{"formula": "calcium hexafluorotitanate (CaTiF6)", "sg": "Fm-3m, No. 225", "xc": "r²SCAN", "C11 [GPa]": 168, "C12 [GPa]": 11.7, "C44 [GPa]": 9.5}
{"formula": "C3H9ClSi", "sg": "P2_1/m, No. 11", "xc": "HSE06+D3", "calculated band gap E_g [eV]": 7.24}
{"formula": "AuCu4Er", "sg": "F-43m, No. 216", "case": "(110) surface, terminated by half a layer of Cu over ErCu2Au", "xc": "r²SCAN", "displacement of surface copper atoms away from the middle of the slab [Å]": -0.16}
{"formula": "bcc niobium metal", "case": "diffusion of Nb-site Ta via Nb vacancies", "experimental value": "Nb (Im-3m): activation energy of diffusion = 99.3 kcal/mol, or 4.31 eV (for Ta)", "xc": "r²SCAN", "energy barrier for three-dimensional migration [eV]": 0.57, "highest TS energy among impurity hops [eV]": 0.57, "diffusional activation energy [eV]": 3.39, "energy of vacancy formation [eV]": 2.82, "solute–vacancy pair binding energy (negative = repulsive) [eV]": 0.01}
{"formula": "amorphous tin aluminum magnesium oxide (Al/(Sn+Al+Mg) = 0.31, Mg/(Sn+Al+Mg) = 0.13)", "xc": "r2SCAN+rVV10", "remark": "a learned potential made the glass", "volumetric mass density [g/cm³]": 5.384, "Young's modulus [GPa]": 133.768, "mean cation coordination number": 5.369, "average distance between bonded atoms [Å]": 1.989, "formation energy per atom [eV atom⁻¹]": -2.278}
{"formula": "CaI6Pb2", "sg": "C2/m, No. 12", "xc": "rVV10", "remark": "without LO-TO splitting", "highest phonon wavenumber at q = 0 (without LO–TO splitting) [1/cm]": 179}
{"formula": "C4H2O3Cl2", "sg": "P-1, No. 2", "xc": "r2SCAN+rVV10", "total magnetic moment per atom [μB/atom]": 0.00}
{"formula": "Sr3Sc3Ge2NbO14", "sg": "P321", "xc": "HSE", "ρ_calc [g/cm³]": 4.337, "mean nearest-neighbor separation [Å]": 1.951, "cell length a [Å]": 8.483, "lattice constant c [Å]": 5.284, "average distance from the Sc site to its 4 nearest neighbors [Å]": 2.017}
{"formula": "CoGa3Ru2", "sg": "P4/mmm, No. 123", "xc": "r²SCAN", "atomic volume [Å³/atom]": 12.9}
{"formula": "Al2GaIr3", "sg": "P4/mmm, No. 123", "xc": "r²SCAN", "σ_abs/V for a small spherical nanoparticle in water at λ = 400–700 nm [μm²/μm³]": 15, "σ_abs/V for a small spherical nanoparticle in water at λ = 700–1350 nm [μm²/μm³]": 6.3}
{"formula": "CoFe5Ni", "sg": "Cm, No. 8", "case": "(100) biaxial strain, ε = -4.5%", "xc": "r²SCAN", "lattice constant b [Å]": 2.714, "lattice constant c [Å]": 6.058, "ρ_calc [g/cm³]": 8.431, "mean nearest-neighbor separation [Å]": 2.397, "min. Ni–1NN distance [Å]": 2.408, "lattice strain perpendicular to the (100) planes [%]": 6.343}
{"formula": "HfO8PbSi2", "sg": "I-4m2, No. 119", "xc": "r²SCAN", "remark": "without LO-TO splitting", "highest phonon wavenumber at q = 0 (without LO–TO splitting) [1/cm]": 991}